* rhombohedral O6Rb2Se2Sr (space group R-3m): r2SCAN average QTAIM charge of Rb 0.88 e, average QTAIM charge of Sr 1.65 e, average QTAIM charge of Se 1.94 e, average QTAIM charge of O -1.22 e
* Mg2Au3Zn5 (space group Cmc21): r2SCAN average QTAIM charge of Mg 1.61 e, average QTAIM charge of Au -1.43 e, average QTAIM charge of Zn 0.22 e
* Ca2SBr2 (space group R-3m): r²SCAN+rVV10 average QTAIM charge of Ca 1.53 e, average QTAIM charge of S -1.53 e, average QTAIM charge of Br -0.77 e
* tetragonal Fr3PaTe8 (space group I-42m): r²SCAN+rVV10 average QTAIM charge of Fr 0.80 e, average QTAIM charge of Pa 1.85 e, average QTAIM charge of Te -0.53 e
* orthorhombic Cu3Pt5 (space group Cmmm): r2SCAN average QTAIM charge of Pt -0.26 e, average QTAIM charge of Cu 0.44 e
* olivine-type CdLiO4P: r2SCAN average QTAIM charge of Li 0.91 e, average QTAIM charge of Cd 1.43 e, average QTAIM charge of P 3.85 e, average QTAIM charge of O -1.55 e
* monoclinic Ba2NNi2Sn2 (space group C2/m): r2SCAN average QTAIM charge of Ba 1.28 e, average QTAIM charge of Ni -0.26 e, average QTAIM charge of Sn -0.35 e, average QTAIM charge of N -1.33 e
* C22H10Cl6 (space group P-1): r²SCAN+rVV10 average QTAIM charge of C 0.02 e, average QTAIM charge of H 0.05 e, average QTAIM charge of Cl -0.18 e
* monoclinic Cl3I4TeV3 (space group Cm): r²SCAN+U+rVV10 average QTAIM charge of V 1.44 e, average QTAIM charge of Te -0.50 e, average QTAIM charge of I -0.46 e, average QTAIM charge of Cl -0.66 e
* triclinic Ir2Ni5V2 (space group P-1): r2SCAN average QTAIM charge of V 1.19 e, average QTAIM charge of Ni -0.14 e, average QTAIM charge of Ir -0.84 e
* rhombohedral Ba3S6TlU (space group R-3c): r²SCAN+rVV10 average QTAIM charge of Tl 0.54 e, average QTAIM charge of Ba 1.50 e, average QTAIM charge of U 2.14 e, average QTAIM charge of S -1.20 e
* orthorhombic Cu2Sn7Sr3 (space group Cmmm): r2SCAN average QTAIM charge of Sr 1.35 e, average QTAIM charge of Cu -0.40 e, average QTAIM charge of Sn -0.47 e
* orthorhombic NiPt4Ta (space group Cmmm): r2SCAN average QTAIM charge of Ta 1.84 e, average QTAIM charge of Ni 0.11 e, average QTAIM charge of Pt -0.49 e
* KSrPmCl6 (space group P-31c): r²SCAN+rVV10 average QTAIM charge of K 0.88 e, average QTAIM charge of Sr 1.63 e, average QTAIM charge of Pm 2.15 e, average QTAIM charge of Cl -0.78 e
* La3Pd3Au2 (space group P-62m): r2SCAN average QTAIM charge of La 1.56 e, average QTAIM charge of Pd -0.80 e, average QTAIM charge of Au -1.13 e
* cubic GaHTi3 (space group Pm-3m): r2SCAN average QTAIM charge of Ti 0.85 e, average QTAIM charge of Ga -1.65 e, average QTAIM charge of H -0.89 e
* CdAl4S7 (space group Pmn21): r²SCAN+rVV10 average QTAIM charge of Cd 0.94 e, average QTAIM charge of Al 2.35 e, average QTAIM charge of S -1.48 e
* monoclinic Ag3PS3 (space group P21/c): r2SCAN average QTAIM charge of Ag 0.39 e, average QTAIM charge of P 0.89 e, average QTAIM charge of S -0.69 e
* MgCrP2O7 (space group P-1): r²SCAN+U average QTAIM charge of Mg 1.79 e, average QTAIM charge of Cr 1.54 e, average QTAIM charge of P 3.90 e, average QTAIM charge of O -1.59 e
* trigonal Ca3SSe2 (space group P-3m1): r²SCAN+rVV10 average QTAIM charge of Ca 1.50 e, average QTAIM charge of Se -1.49 e, average QTAIM charge of S -1.53 e
* LaPt3Si (space group P4mm): r2SCAN average QTAIM charge of La 1.72 e, average QTAIM charge of Pt -1.08 e, average QTAIM charge of Si 1.51 e
* LaAsO3 (space group P21/m): r2SCAN average QTAIM charge of La 2.23 e, average QTAIM charge of As 1.70 e, average QTAIM charge of O -1.31 e
* DyFeC2 (space group Amm2): r2SCAN average QTAIM charge of Dy 1.76 e, average QTAIM charge of Fe 0.41 e, average QTAIM charge of C -1.09 e
* Y12ZrIn3 (space group P4/mmm): r2SCAN average QTAIM charge of Y 0.75 e, average QTAIM charge of Zr -2.21 e, average QTAIM charge of In -2.28 e